compound	space group	theory	result
Mg11Hg4SnTe16	P-4m2	HSEsol	conventional cell volume (32 atoms) 1086 Å³; volume per atom 33.93 Å³
uranium monosilicide	Imma	GGA-PBE	unit cell volume 145.1 Å³; number of atoms in the cell 8